First-principles data

With r2SCAN, we obtain for CuZn2RhO4 (space group R-3m, No. 166) (temperature: 300) a r2SCAN-BTE phonon thermal conductivity at 300 K, maximised over all directions of 34.18 W/(m·K), a Tr(κ_L)/3 of the isotopically pure material at 300 K (BTE, r2SCAN functional) of 30.44 W/(m·K), a four-phonon (4ph) share of scattering among the phonons responsible for heat transport at 300 K from the Peierls–Boltzmann equation in r2SCAN of 10 %, a phonon mean free path at 50% cumulative lattice thermal conductivity at 300 K (BTE, r2SCAN) of 70.7 nm and a κ_L(isotopically pure)/κ_L(natural) − 1 (r2SCAN, 300 K) of 4.3 %. Calculations on IrPS (space group Pca2_1, No. 29) (temperature: 300) with r2SCAN yield a r2SCAN-BTE phonon thermal conductivity at 300 K, maximised over all directions of 55.15 W/(m·K), a lattice thermal conductivity along the least conductive direction at 300 K (BTE, r2SCAN) of 45.90 W/(m·K), an anisotropy factor κ_lat(max)/κ_lat(min) at T = 300 K from the BTE with the r2SCAN meta-GGA of 1.20, a Tr(κ_L)/3 of the isotopically pure material at 300 K (BTE, r2SCAN functional) of 52.45 W/(m·K), a mean phonon Γ/ω at 300 K (r2SCAN BTE) of 0.2 % and a coherence fraction κ_C/(κ_P + κ_C) at 300 K from r2SCAN BTE calculations of 0.0 %.